First-principles data

r²SCAN+rVV10, averaged at 300 K gives zinc germanium diarsenide in Pna2₁ an avg. mh* of 0.40 m0. Experimentally, ZnGeAs2 (chalcopyrite, I-42d) has a hole mass of 0.4 m_e.
r²SCAN+D3(BJ) predicts that the ScInAl₂N₄ (112̄0) surface in P3m1 (8.3-Å-thick slab) has a surface electron affinity χ of 3.15 eV.
PET-OMAD-S+D3(BJ) (machine-learned potential) predicts that a two-dimensional structure of α-anhydrous magnesium chloride in R3̄m (thickness 1 layer) has an energy of cleavage of 0.28 J/m2.
G0W0@r²SCAN (with r²SCAN's spin-orbit coupling added) gives Hg₂GeO₄ in Fddd a calculated direct QP gap (G₀W₀+SOC) of 2.76 eV and a calculated ΔEg (direct minus fundamental, SOC-corrected G0W0) of 0.10 eV.